Simulation summary

When the (102) surface of Sc2NiAs (Pmc21) is calculated with the study of adsorption in HSE06+D4 (starting from r²SCAN's structures), the O adsorption energy (HSE06+D4) is -2.63 eV.